First-principles data

tetragonal Ta5Nb4 (space group I4/mmm) by DFT-r2SCAN → unit cell volume 324.7 Å³, number of formula units Z 2
Nb4AsP3 (space group C2) by DFT-PBEsol → unit cell volume 254.9 Å³, number of formula units Z 2
cubic Ba3NF3 (space group Pm-3m) by PET-MAD-S 1.6 (machine-learned potential) → unit cell volume 168.0 Å³, number of atoms in the cell 7
Mo4O4(PO4)5 (space group Cc) by r2SCAN+rVV10 → unit cell volume 1876 Å³, number of formula units Z 4
orthorhombic Cs5S2Cl (space group P212121) by DFT-r2SCAN → unit cell volume (Z = 4) 1333 Å³
SrPtGe3 (space group I4mm) by PET-MAD-S 1.6 (machine-learned potential) → unit-cell volume 206.8 Å³, number of atoms in the cell 10
hexagonal TaW2MoP4 (space group P-6m2) by r2SCAN+SOC → unit-cell volume (Z = 1) 118.0 Å³
tetragonal ScNi2Si2 (space group I4/mmm) by MACE-MPA-0 (machine-learned potential) → unit cell volume (10 atoms) 139.8 Å³
tetragonal Zn5TeSe4 (space group I-4) by r2SCANh → cell volume V 476.4 Å³, number of formula units Z 2
BiSbSeTe2 (space group R3m) by PET-OMAD-S+D3(BJ) (machine-learned potential) → unit-cell volume (hexagonal axes) 433.5 Å³, number of atoms in the cell 15
rhombohedral MgCdO2 (space group R3m) by SCAN → unit cell volume (hexagonal axes) 166.8 Å³, number of atoms in the cell 12
monoclinic Cs3VGe2O7 (space group C2/c) by PBE+U → volume of the unit cell 1120 Å³, number of formula units Z 4
rhombohedral nickel(II) telluride (space group R-3m) by r2SCAN+rVV10 → unit-cell volume (hexagonal axes) 251.9 Å³, number of formula units Z 6
trigonal MnIr3Al2 (space group P-3m1) by PET-OMat-S (machine-learned potential) → volume of the conventional unit cell (6 atoms) 83.19 Å³
monoclinic Hg2Ge2P3As (space group C2) by DFT-HSE06 → cell volume 367.5 Å³, number of atoms in the cell 16, volume per atom 22.97 Å³
cubic RuPb2H6 (space group Fm-3m) by r2SCANh → unit-cell volume (36 atoms) 420.5 Å³
TiNiGeSi (space group Pm) by DFT-PBEsol → cell volume 111.4 Å³, number of formula units Z 2
monoclinic Nb3VO10 (space group Pm) by DFT-PBEsol → volume of the unit cell (14 atoms) 187.6 Å³
Pb2CdSn3S6 (space group C2/m) by DFT (LDA) → volume of the unit cell 564.4 Å³, number of formula units Z 2
monoclinic Cd3Zn3Te5Se (space group Cm) by vdW-DF2 → unit cell volume 832.1 Å³, number of formula units Z 2
rutile germanium dioxide by SCAN → unit cell volume 56.47 Å³, number of formula units Z 2, volume per atom 9.412 Å³
LuP3O9 (space group Cc) by DFT-r2SCAN → unit cell volume 2228 Å³, number of formula units Z 12, volume per atom 14.28 Å³
trigonal Pb3Se2Te (space group P-3m1) by DFT-r2SCAN → cell volume (6 atoms) 185.9 Å³
rhombohedral TlHf2Te4 (space group R3m) by r2SCAN+rVV10 → volume of the conventional unit cell (hexagonal axes) 641.3 Å³, number of formula units Z 3